First-principles data

| Formula | Space group | Method | Result |
|---|---|---|---|
| InAl₃AsPSb₂ | Cm | HSE06 hybrid DFT | unit-cell volume 424.8 Å³; number of atoms in the cell 16 |
| Y₃Te₂Se₂ | C2/m | HSE06 hybrid DFT | cell volume 412.7 Å³; number of atoms in the cell 14 |
| In₂GaAlN₄ | Cm | PET-OMAD-S (machine-learned potential) | unit cell volume 209.4 Å³; number of formula units Z 2 |
| Hf4NbC5 | I4/m | HISS | unit-cell volume (Z = 2) 241.4 Å³; volume per atom 12.07 Å³ |
| CuSbBO₅ | C2/c | r2SCAN+U | unit cell volume 332.5 Å³; number of formula units Z 4 |
| Pb2CdSnTe4 | P4mm | DFT (PBEsol) | cell volume V (8 atoms) 250.3 Å³; volume per atom 31.29 Å³ |
| Ti₉Zn₃CN₂ | P-3m1 | DFT (PBEsol) | unit cell volume 203.7 Å³; number of atoms in the cell 15 |
| W₆TeI₁₀ | R32 | r2SCAN+rVV10 | unit cell volume (hexagonal axes, Z = 6) 3553 Å³ |
| YIr₃Si₂ | P6/mmm | PET-OMat-S (machine-learned potential) | unit cell volume (Z = 1) 98.60 Å³; volume per atom 16.43 Å³ |
| BiSbTe₃ | Pmn2₁ | PET-MAD-S 1.6+D3(BJ) (machine-learned potential) | conventional cell volume 685.7 Å³; number of formula units Z 4 |
| LaAsS | Pnma | r2SCAN meta-GGA | volume of the unit cell 288.7 Å³; number of atoms in the cell 12; volume per atom 24.06 Å³ |
| ScFeCo₄ZnGa | I4₁md | DFT (PBEsol) | volume of the unit cell (32 atoms) 378.9 Å³ |
| Yb₂CdS₄ thiospinel | - | revPBE+D3 | conventional cell volume (Z = 8) 1340 Å³ |
| half-Heusler MgAuSn | F-43m | DFT-LDA | volume of the conventional unit cell (12 atoms) 256.0 Å³ |
| ZrVWC₂ | R3m | PET-OMAD-S (machine-learned potential) | unit cell volume (hexagonal axes) 179.2 Å³; number of formula units Z 3 |
| HfW₂ | P6₃/mmc | BEEF-vdW | conventional cell volume (Z = 4) 221.7 Å³ |